Simulation summary

With HSE06 with spin–orbit coupling, we obtain for conduction electrons in MgZn₂Se₃ (space group #9) a (S²σ/τ)_max at T = 300 K of 1.6 ×10¹⁰ W/(m K² s), a (S²σ/τ)_max at T = 600 K of 4.5 ×10¹⁰ W/(m K² s) and a (S²σ/τ)_max at T = 900 K of 8.0 ×10¹⁰ W/(m K² s).

With HSE06 with spin–orbit coupling, we obtain for conduction electrons in IrSbSe₄ (space group #12) a (S²σ/τ)_max at T = 300 K of 27 ×10¹⁰ W/(m K² s), a (S²σ/τ)_max at T = 600 K of 52 ×10¹⁰ W/(m K² s) and a (S²σ/τ)_max at T = 900 K of 66 ×10¹⁰ W/(m K² s).

Calculations on conduction electrons in rock-salt erbium antimonide with r2SCAN with spin–orbit coupling (remark: The undoped crystal's own electrons and holes change the coefficient by 10 μV/K or more up to 10²⁰ per cm³ at 300 K, up to 10²¹ at 600 K and up to 10²¹ at 900 K, and the second set's often at heavier doping and lower temperature too. Those values hang on the overlap, and on giving electrons and holes the same relaxation time. r2SCAN can close a real gap. In the DFT code and without spin-orbit coupling, HSE06 gives these bands no gap) yield a (S²σ/τ)_max at T = 300 K of 1.4 ×10¹⁰ W/(m K² s), a (S²σ/τ)_max at T = 600 K of 5.4 ×10¹⁰ W/(m K² s) and a (S²σ/τ)_max at T = 900 K of 12 ×10¹⁰ W/(m K² s).

With HSE06 with spin–orbit coupling, we obtain for hole carriers in lithium orthotellurate (space group #148) a (S²σ/τ)_max at T = 300 K of 28 ×10¹⁰ W/(m K² s), a (S²σ/τ)_max at T = 600 K of 30 ×10¹⁰ W/(m K² s) and a (S²σ/τ)_max at T = 900 K of 29 ×10¹⁰ W/(m K² s).

With HSE06 with spin–orbit coupling, we obtain for conduction electrons in magnesium metastannate (space group #140) a (S²σ/τ)_max at T = 300 K of 2.1 ×10¹⁰ W/(m K² s), a (S²σ/τ)_max at T = 600 K of 5.9 ×10¹⁰ W/(m K² s) and a (S²σ/τ)_max at T = 900 K of 11 ×10¹⁰ W/(m K² s).

With r2SCAN with spin–orbit coupling, we obtain for electrons in AgInGeSe4 (space group I-4) a (S²σ/τ)_max at T = 300 K of 2.1 ×10¹⁰ W/(m K² s), a (S²σ/τ)_max at T = 600 K of 9.2 ×10¹⁰ W/(m K² s) and a (S²σ/τ)_max at T = 900 K of 18 ×10¹⁰ W/(m K² s).

Calculations on conduction electrons in Zn₃BeSe₄ (space group #215) with r2SCAN with spin–orbit coupling yield a (S²σ/τ)_max at T = 300 K of 1.6 ×10¹⁰ W/(m K² s), a (S²σ/τ)_max at T = 600 K of 4.4 ×10¹⁰ W/(m K² s) and a (S²σ/τ)_max at T = 900 K of 7.9 ×10¹⁰ W/(m K² s).

Calculations on holes in Ca3CrN4 (space group Pnma) with r2SCAN with spin–orbit coupling yield a (S²σ/τ)_max at T = 300 K of 7.7 ×10¹⁰ W/(m K² s), a (S²σ/τ)_max at T = 600 K of 17 ×10¹⁰ W/(m K² s) and a (S²σ/τ)_max at T = 900 K of 22 ×10¹⁰ W/(m K² s).

Calculations on hole carriers in Nb₂P₄O₁₅ (space group #4) with r2SCAN with spin–orbit coupling (remark: The holes are so heavy that they may hop rather than move in bands, which the calculation assumes) yield a (S²σ/τ)_max at T = 300 K of 1.8 ×10¹⁰ W/(m K² s), a (S²σ/τ)_max at T = 600 K of 1.7 ×10¹⁰ W/(m K² s) and a (S²σ/τ)_max at T = 900 K of 2.1 ×10¹⁰ W/(m K² s).

Calculations on electrons in AgCuS (space group Pnma) with HSE06 with spin–orbit coupling yield a peak τ-scaled power factor σS²/τ at 300 K under the constraint abs(S) ≥ 100 μV K⁻¹ of 4.0 ×10¹⁰ W/(m K² s).

Calculations on conduction electrons in Pb₃ZrTi₂O₉ (space group #8) with r2SCAN with spin–orbit coupling yield a (S²σ/τ)_max at T = 300 K of 13 ×10¹⁰ W/(m K² s), a (S²σ/τ)_max at T = 600 K of 23 ×10¹⁰ W/(m K² s) and a (S²σ/τ)_max at T = 900 K of 31 ×10¹⁰ W/(m K² s).

With r2SCAN with spin–orbit coupling, we obtain for conduction electrons in silicon monotelluride (space group #36) (remark: The undoped crystal's own electrons and holes change the coefficient by 10 μV/K or more up to 10¹⁸ per cm³ at 600 K and up to 10¹⁹ at 900 K, and the second set's often at heavier doping and lower temperature too. Those values hang on the gap, and on giving electrons and holes the same relaxation time. r2SCAN usually makes a gap too narrow. HSE06 gives these bands a gap of 0.91 eV) a (S²σ/τ)_max at T = 300 K of 6.7 ×10¹⁰ W/(m K² s), a (S²σ/τ)_max at T = 600 K of 20 ×10¹⁰ W/(m K² s) and a (S²σ/τ)_max at T = 900 K of 43 ×10¹⁰ W/(m K² s).